Computed values

Ga2Te5 [Cmc21]
functional: r²SCAN+rVV10
volume of the unit cell: 905.2 Å³
number of atoms in the cell: 28
volume per atom: 32.33 Å³

CdHgSTe [No. 156]
functional: r2SCAN
unit cell volume: 121.5 Å³
number of atoms in the cell: 4

C2H6Cu [P21/c]
functional: rVV10
volume of the conventional unit cell: 143.8 Å³
number of formula units Z: 2

Zr<sub>3</sub>PtS<sub>4</sub>Se<sub>2</sub>Te<sub>2</sub> [No. 1]
functional: rVV10
volume of the conventional unit cell (12 atoms): 302.3 Å³

TiWC [I41md]
functional: r²SCAN-L
cell volume (24 atoms): 301.5 Å³

InGaPAs [No. 160]
functional: PBE
unit cell volume (hexagonal axes, 12 atoms): 301.2 Å³

AgAl2AsTe2 [I-4m2]
functional: PBEsol
cell volume (Z = 2): 329.4 Å³

Sr<sub>2</sub>GeO<sub>2</sub>Te<sub>2</sub> [No. 12]
functional: MACE-MPA-0 (machine-learned potential)
unit cell volume: 330.5 Å³
number of atoms in the cell: 14
volume per atom: 23.60 Å³

Nb2MoN3 [P-6m2]
functional: MACE-MPA-0 (machine-learned potential)
cell volume V (Z = 2): 127.8 Å³
volume per atom: 10.65 Å³

InAgCs2Cl6 double perovskite
functional: r²SCAN+rVV10
unit cell volume: 1132 Å³
number of atoms in the cell: 40

Mo3S4Te2 [P3m1]
functional: r²SCAN+D3(BJ)
cell volume V (9 atoms): 186.3 Å³
volume per atom: 20.70 Å³

HfGeO<sub>3</sub> [No. 148]
functional: HSE06+D3
unit cell volume (hexagonal axes): 453.3 Å³
number of atoms in the cell: 30
volume per atom: 15.11 Å³